At the PET-OMAD-S (machine-learned potential) level, K2HCl (P4/mmm) shows a polycrystalline transverse sound velocity of 2.420 km/s and a Debye temperature derived from elastic moduli of 263.4 K.

At the GFN1-xTB (tight binding) level, B2NP (P3m1) shows a polycrystalline transverse sound velocity of 7.519 km/s and a Debye temperature derived from elastic moduli of 1188 K.

At the PBEsol level, Mg8Si3Ge (Pm-3m) shows a polycrystalline transverse sound velocity of 4.363 km/s and a Debye temperature derived from elastic moduli of 517.8 K.

According to PBEsol, Mg4PbGe (P4/mmm) has a polycrystalline transverse sound velocity of 2.693 km/s and a Debye temperature derived from elastic moduli of 307.9 K.